{"compound": "Ba2RhO3F", "space_group": "P4/nmm", "system": "at 300 K", "method": "r2SCAN", "median vg of heat-carrying phonons along the κ_max direction [km/s]": 2.0, "median heat-carrier lifetime in the most thermally conductive direction [ps]": 5.5}
{"compound": "V2OF5", "space_group": "P1, No. 1", "method": "r2SCAN+U", "pressure derivative of the band gap [meV/GPa]": -24.0, "calculated derivative of the band gap with respect to ln V [eV]": 0.56, "calculated volume deformation potential of the minimum direct band gap [eV]": 0.65, "d ln μ/d ln V of the magnetic moment μ": 0.04, "modulus of hydrostatic compression [GPa]": 23.1}